Simulation summary

With DFT (r2SCAN), we obtain for monoclinic Ca₃N₂ (calcium nitride) (C2/m) an rms atomic displacement of calcium per Cartesian direction at 298 K of 0.098 Å and an rms atomic displacement of nitrogen per Cartesian direction at 298 K of 0.099 Å.

Calculations on orthorhombic La₂O₆W (P2₁2₁2₁) with DFT (r2SCAN) yield an rms atomic displacement of lanthanum per Cartesian direction at 298 K of 0.077 Å, an rms atomic displacement of tungsten per Cartesian direction at 298 K of 0.067 Å and an rms atomic displacement of oxygen per Cartesian direction at 298 K of 0.096 Å.

With DFT (r2SCAN), we obtain for tetragonal BaCaF₁₀Sc₂ (I4/mmm) an rms atomic displacement of barium per Cartesian direction at 298 K of 0.102 Å, an rms atomic displacement of calcium per Cartesian direction at 298 K of 0.077 Å, an rms atomic displacement of scandium per Cartesian direction at 298 K of 0.071 Å and an rms atomic displacement of fluorine per Cartesian direction at 298 K of 0.101 Å.

With r2SCAN+rVV10, we obtain for K2TcI6 (P21/c) an rms atomic displacement of potassium per Cartesian direction at 298 K of 0.218 Å, an rms atomic displacement of technetium per Cartesian direction at 298 K of 0.151 Å and an rms atomic displacement of iodine per Cartesian direction at 298 K of 0.181 Å.

Calculations on Mn3O2F4 (P42/mnm) with r2SCAN+U yield an rms atomic displacement of manganese per Cartesian direction at 298 K of 0.079 Å, an rms atomic displacement of oxygen per Cartesian direction at 298 K of 0.095 Å and an rms atomic displacement of fluorine per Cartesian direction at 298 K of 0.102 Å.

With r2SCAN+rVV10, we obtain for trigonal WSeS (tungsten sulfoselenide) (P-3m1) an rms atomic displacement of tungsten per Cartesian direction at 298 K of 0.063 Å, an rms atomic displacement of selenium per Cartesian direction at 298 K of 0.072 Å and an rms atomic displacement of sulfur per Cartesian direction at 298 K of 0.073 Å.

With DFT (r2SCAN), we obtain for rhombohedral Ga₂Hf₅N₃ (R-3m) an rms atomic displacement of gallium per Cartesian direction at 298 K of 0.092 Å, an rms atomic displacement of hafnium per Cartesian direction at 298 K of 0.054 Å and an rms atomic displacement of nitrogen per Cartesian direction at 298 K of 0.062 Å.

Calculations on tetragonal CaMnSn (P4/nmm) with DFT (r2SCAN) yield an rms atomic displacement of calcium per Cartesian direction at 298 K of 0.104 Å, an rms atomic displacement of manganese per Cartesian direction at 298 K of 0.101 Å and an rms atomic displacement of tin per Cartesian direction at 298 K of 0.094 Å.

With r2SCAN+U, we obtain for BiFeSbO6 (P312) an rms atomic displacement of bismuth per Cartesian direction at 298 K of 0.068 Å, an rms atomic displacement of iron per Cartesian direction at 298 K of 0.069 Å, an rms atomic displacement of antimony per Cartesian direction at 298 K of 0.060 Å and an rms atomic displacement of oxygen per Cartesian direction at 298 K of 0.083 Å.

With r2SCAN+U, we obtain for AgCo2F6 (P-1) an rms atomic displacement of silver per Cartesian direction at 298 K of 0.094 Å, an rms atomic displacement of cobalt per Cartesian direction at 298 K of 0.099 Å and an rms atomic displacement of fluorine per Cartesian direction at 298 K of 0.124 Å.

Calculations on alpha-YDS with DFT (r2SCAN) yield an rms atomic displacement of yttrium per Cartesian direction at 298 K of 0.074 Å, an rms atomic displacement of silicon per Cartesian direction at 298 K of 0.064 Å and an rms atomic displacement of oxygen per Cartesian direction at 298 K of 0.085 Å.

With r2SCAN+rVV10, we obtain for rhombohedral Ga₇Te₁₀ (R32) an rms atomic displacement of gallium per Cartesian direction at 298 K of 0.118 Å and an rms atomic displacement of tellurium per Cartesian direction at 298 K of 0.123 Å.